First-principles data

Within r²SCAN+rVV10 with HSE06 band edges, Zr on Sc's site in ScSbSe3 (space group P21/m) is found to have a donor level (+1/0) above Ev of 0.82 eV, a donor ionization energy (+1/0) of 0.31 eV, an acceptor ionization energy (0/−1) of 0.85 eV, an acceptor level (0/−1) below Ec of 0.28 eV, a double acceptor level (−1/−2) above Ev of 0.88 eV and a double acceptor level (−1/−2) below Ec of 0.25 eV.
Be_Co in inverse Heusler Fe2CoGe (site fraction 1/8) was studied in SevenNet-l3i5 (machine-learned potential), where its ΔE_sub equals 0.3 eV.